| compound | space group | method | unit cell volume (Z = 4) [Å³] |
|---|---|---|---|
| Al3GaN3P | Cm | r²SCAN | 405.4 |